DFT results

AgBSe₂, Ge replacing B in a sheet, 1 in 8 by LDA (remark: doubtful) -> net spin moment of the cell 0.000 μB, largest spin moment on one atom 0.000 μB
Ga₂S₂Te (space group I4₁md), As replacing S, 1 in 12 by vdW-DF-cx (remark: doubtful) -> net spin moment of the cell 0.270 μB, largest spin moment on one atom 0.091 μB
Mg3CdSn2O6 (space group Pm), neutral O vacancy (site 4 of 6), 24-atom cell by LDA -> net spin moment of the cell 0.000 μB, largest spin moment on one atom 0.000 μB
thortveitite-type indium disilicate, Ti replacing In, 1 in 8 by optB88-vdW (remark: doubtful: the moment doesn't fit the electron count, so bands are partly filled on this k-mesh) -> net spin moment of the cell 0.889 μB, largest spin moment on one atom 0.786 μB